r2SCAN gives tetragonal Ga₃GeNi₄Sr₂ [P4̄m2] a worst-axis resistivity scaling figure of merit ρ0 × λ of 30.0 ×10⁻¹⁶ Ω m².

r2SCAN predicts that monoclinic Ga₃Mn₄Ti₂ [C2/m] has a worst-axis resistivity scaling figure of merit ρ0 × λ of 155 ×10⁻¹⁶ Ω m².

r2SCAN predicts that monoclinic ordered Ba₀.₅Sr₀.₃₇₅Ca₀.₁₂₅ [C2/m] has a worst-axis resistivity scaling figure of merit ρ0 × λ of 379 ×10⁻¹⁶ Ω m².

r2SCAN predicts that orthorhombic Au₅Pd₆Sn [Immm] has a worst-axis resistivity scaling figure of merit ρ0 × λ of 16.0 ×10⁻¹⁶ Ω m².

r2SCAN gives Cr2Fe3Al3 [Immm] a worst-axis resistivity scaling figure of merit ρ0 × λ of 83.8 ×10⁻¹⁶ Ω m².

r2SCAN predicts that tetragonal CoIr₆V [P4/mmm] has a worst-axis resistivity scaling figure of merit ρ0 × λ of 12.6 ×10⁻¹⁶ Ω m².

r2SCAN gives orthorhombic Co₂FeMn [Imm2] a worst-axis resistivity scaling figure of merit ρ0 × λ of 13.6 ×10⁻¹⁶ Ω m² and a transport spin polarization Pt of 67 %.

r2SCAN predicts that tetragonal AlGa₁₄Sn [P4/mmm] has a worst-axis resistivity scaling figure of merit ρ0 × λ of 7.19 ×10⁻¹⁶ Ω m².

r2SCAN predicts that orthorhombic AlNiSc [Pnma] has a worst-axis resistivity scaling figure of merit ρ0 × λ of 23.9 ×10⁻¹⁶ Ω m².

r2SCAN gives orthorhombic La₂N₃W [Immm] a worst-axis resistivity scaling figure of merit ρ0 × λ of 39.1 ×10⁻¹⁶ Ω m².

r2SCAN predicts that orthorhombic InSbTi₆ [Amm2] has a worst-axis resistivity scaling figure of merit ρ0 × λ of 64.1 ×10⁻¹⁶ Ω m².

r2SCAN gives orthorhombic La₂Ni₃Si₅ [Ibam] a worst-axis resistivity scaling figure of merit ρ0 × λ of 38.8 ×10⁻¹⁶ Ω m².

r2SCAN predicts that triclinic Ni₃Pd₂Pt [P1̄] has a worst-axis resistivity scaling figure of merit ρ0 × λ of 12.9 ×10⁻¹⁶ Ω m² and a transport spin polarization Pt of 50 %.

r²SCAN+rVV10 predicts that tetragonal AgBi₂Sr [P4/nmm] has a worst-axis resistivity scaling figure of merit ρ0 × λ of 29.0 ×10⁻¹⁶ Ω m².

r2SCAN gives orthorhombic In₂Sc₃Zn₃ [Cmcm] a worst-axis resistivity scaling figure of merit ρ0 × λ of 20.5 ×10⁻¹⁶ Ω m² and a transport spin polarization Pt of 10 %.

r2SCAN predicts that orthorhombic B₂Co₅Zr [Immm] has a worst-axis resistivity scaling figure of merit ρ0 × λ of 18.2 ×10⁻¹⁶ Ω m² and a transport spin polarization Pt of 21 %.

r2SCAN gives Rh3GaB [P63/mmc] a worst-axis resistivity scaling figure of merit ρ0 × λ of 11.8 ×10⁻¹⁶ Ω m².

r2SCAN predicts that tetragonal AsPt₄Si₂Sr₂ [I4̄m2] has a worst-axis resistivity scaling figure of merit ρ0 × λ of 70.1 ×10⁻¹⁶ Ω m².

r²SCAN+rVV10 gives monoclinic I₂La₄PdPt [P2/m] a worst-axis resistivity scaling figure of merit ρ0 × λ of 144 ×10⁻¹⁶ Ω m².

r2SCAN gives tetragonal Ag₄HfSc₅ [P4/mmm] a worst-axis resistivity scaling figure of merit ρ0 × λ of 31.2 ×10⁻¹⁶ Ω m².

r2SCAN gives rhombohedral Ba₂Pd₉Sr [R3̄m] a worst-axis resistivity scaling figure of merit ρ0 × λ of 35.3 ×10⁻¹⁶ Ω m² and a transport spin polarization Pt of -6 %.

r2SCAN predicts that tetragonal Ge₂Ni₉Si [P4/mmm] has a worst-axis resistivity scaling figure of merit ρ0 × λ of 32.4 ×10⁻¹⁶ Ω m² and a transport spin polarization Pt of -6 %.

r2SCAN gives orthorhombic C₂NiSc₄ [Cmcm] a worst-axis resistivity scaling figure of merit ρ0 × λ of 37.3 ×10⁻¹⁶ Ω m² and a transport spin polarization Pt of -8 %.

r2SCAN predicts that tetragonal AlB₂Co₅Zn₂ [P4/mbm] has a worst-axis resistivity scaling figure of merit ρ0 × λ of 24.9 ×10⁻¹⁶ Ω m².

r2SCAN predicts that monoclinic Cu₂RuZn₈ [C2/m] has a worst-axis resistivity scaling figure of merit ρ0 × λ of 20.4 ×10⁻¹⁶ Ω m² and a transport spin polarization Pt of 21 %.

r2SCAN gives monoclinic P₂S₃TeY₆ [C2/m] a worst-axis resistivity scaling figure of merit ρ0 × λ of 40.6 ×10⁻¹⁶ Ω m².

r2SCAN predicts that Nb2V3Fe [P63/mmc] has a worst-axis resistivity scaling figure of merit ρ0 × λ of 15.6 ×10⁻¹⁶ Ω m² and a transport spin polarization Pt of -4 %.

r2SCAN predicts that La2Cr2C2N [C2/m] has a worst-axis resistivity scaling figure of merit ρ0 × λ of 48.0 ×10⁻¹⁶ Ω m².

r²SCAN+rVV10 gives orthorhombic Ag₃STe₂ [Cmcm] a worst-axis resistivity scaling figure of merit ρ0 × λ of 201 ×10⁻¹⁶ Ω m².

r2SCAN gives hexagonal Bi₂Mg₆Ni [P6̄2m] a worst-axis resistivity scaling figure of merit ρ0 × λ of 428 ×10⁻¹⁶ Ω m².

r2SCAN gives monoclinic Ga₂RuY₈ [C2/m] a worst-axis resistivity scaling figure of merit ρ0 × λ of 42.5 ×10⁻¹⁶ Ω m² and a transport spin polarization Pt of 1 %.

r2SCAN predicts that orthorhombic In₁₁La₅Pd₆ [Cmmm] has a worst-axis resistivity scaling figure of merit ρ0 × λ of 75.8 ×10⁻¹⁶ Ω m².